Computed values

According to PBE, cubic caesium lithium molybdate has a volume of the unit cell (Z = 4) of 618.8 Å³.
According to r²SCAN+D4, antimony oxysulfide in P21/c, no. 14 has a volume of the unit cell of 436.4 Å³, a number of atoms in the cell of 20 and a volume per atom of 21.82 Å³.
At the r2SCAN level, PtCaP in P-6m2, no. 187 shows a volume of the unit cell (3 atoms) of 59.70 Å³.
At the HISS level, kesterite ZnAg2SiS4 shows a volume of the unit cell (16 atoms) of 333.4 Å³.